PBE predicts that Ca2CdZnO4 (space group Pm) has a unit cell volume of 129.0 Å³, a number of atoms in the cell of 8 and a volume per atom of 16.13 Å³.
PET-OMat-S (machine-learned potential) gives BiSb (space group P4/mmm) a unit cell volume of 65.60 Å³, a number of formula units Z of 1 and a volume per atom of 32.80 Å³.
r2SCAN predicts that V4FeGe3 (space group I4/mcm, no. 140) has a unit cell volume of 443.2 Å³ and a number of formula units Z of 4.
PBEsol gives ordered SnS1.5Se0.5 (space group R-3m, no. 166) a unit cell volume (hexagonal axes) of 862.5 Å³, a number of atoms in the cell of 36 and a volume per atom of 23.96 Å³.
r2SCAN predicts that Y2AlSiO5N (space group C2) has a unit cell volume (60 atoms) of 775.8 Å³ and a volume per atom of 12.93 Å³.
r2SCAN predicts that Gd2VO2Se2 (space group R-3m, no. 166) has a unit cell volume (hexagonal axes) of 383.5 Å³ and a number of atoms in the cell of 21.
r2SCAN gives Ru3Ge2 (space group P21/m) a unit cell volume (80 atoms) of 1094 Å³ and a volume per atom of 13.67 Å³.
MS-B86bl gives BaSnN2 (space group P4/nmm, no. 129) a unit cell volume of 145.5 Å³, a number of formula units Z of 2 and a volume per atom of 18.18 Å³.
MACE-MPA-0 (machine-learned potential) gives Ni2AgSn (space group F-43m, no. 216) a unit cell volume (16 atoms) of 240.9 Å³.
r2SCAN+SOC predicts that Ti2CN (space group Pmma) has a unit cell volume of 78.57 Å³ and a number of formula units Z of 2.
r2SCAN+SOC gives Pd2CuSn4 (space group R-3m, no. 166) a unit cell volume (hexagonal axes) of 436.1 Å³, a number of formula units Z of 3 and a volume per atom of 20.77 Å³.
PBE predicts that Ni2Cu3 (space group C2/m, no. 12) has a unit cell volume of 113.9 Å³, a number of formula units Z of 2 and a volume per atom of 11.39 Å³.
PBEsol gives LaY2ZrO (space group P4/mmm, no. 123) a unit cell volume (Z = 1) of 113.7 Å³.
PBEsol predicts that Ti5Se3S (space group Cm, no. 8) has a unit cell volume of 307.5 Å³, a number of atoms in the cell of 18 and a volume per atom of 17.09 Å³.
PET-MAD-S 1.6+D3(BJ) (machine-learned potential) gives La3AgGeS7 (space group P63, no. 173) a unit cell volume of 545.7 Å³ and a number of atoms in the cell of 24.
r2SCAN+rVV10 predicts that Rb2PbBr3Cl (space group Immm) has a unit cell volume of 560.4 Å³ and a number of formula units Z of 2.
EAM (force field) predicts that Au3Cu2 (space group I4/mmm, no. 139) has a unit cell volume of 145.8 Å³ and a number of formula units Z of 2.
r2SCAN+D3(BJ) predicts that UB12 (space group Fm-3m) has a unit cell volume of 407.6 Å³ and a number of formula units Z of 4.
r2SCAN+rVV10 predicts that MnF3 (space group C2/c, no. 15) has a unit cell volume (16 atoms) of 197.4 Å³ and a volume per atom of 12.34 Å³.
HISS gives CdHg3Te3Se (space group Cm, no. 8) a unit cell volume of 528.4 Å³, a number of formula units Z of 2 and a volume per atom of 33.03 Å³.
PBEsol predicts that MoPd4 (space group R-3m) has a unit cell volume (hexagonal axes) of 219.6 Å³, a number of formula units Z of 3 and a volume per atom of 14.64 Å³.
MACE-MPA-0 (machine-learned potential) gives Pb2BiNbO6 (space group P4/mmm, no. 123) a unit cell volume of 156.7 Å³, a number of formula units Z of 1 and a volume per atom of 15.67 Å³.
SCAN+rVV10 gives Cs3KS2 (space group P-4m2) a unit cell volume of 250.2 Å³ and a number of formula units Z of 1.
HSE06 predicts that ScOI (space group Pmmn, no. 59) has a unit cell volume of 150.4 Å³ and a number of formula units Z of 2.
r2SCAN+SOC predicts that In4AlN2Sb3 (space group R3m, no. 160) has a unit cell volume (hexagonal axes, 30 atoms) of 757.1 Å³.
PBEsol gives ordered Sn0.125Si0.875 (space group P3m1, no. 156) a unit cell volume (8 atoms) of 172.5 Å³ and a volume per atom of 21.57 Å³.
HSE06 gives Ca2CdPt4Ge3 (space group P-4m2, no. 115) a unit cell volume (10 atoms) of 195.1 Å³ and a volume per atom of 19.51 Å³.
r2SCAN gives MnNiP4 (space group P2/m, no. 10) a unit cell volume (6 atoms) of 78.63 Å³.
TM predicts that PtSO4 (space group I-4, no. 82) has a unit cell volume (12 atoms) of 143.0 Å³.
vdW-DF-cx predicts that wurtzite GaN (space group P63mc) has a unit cell volume of 45.96 Å³ and a number of atoms in the cell of 4.
r2SCAN gives Mn8Si (space group P21/m, no. 11) a unit cell volume of 959.0 Å³ and a number of atoms in the cell of 72.
r2SCAN+U predicts that Ni5HfO4(BO3)2 (space group Pnma, no. 62) has a unit cell volume of 702.0 Å³, a number of formula units Z of 4 and a volume per atom of 9.750 Å³.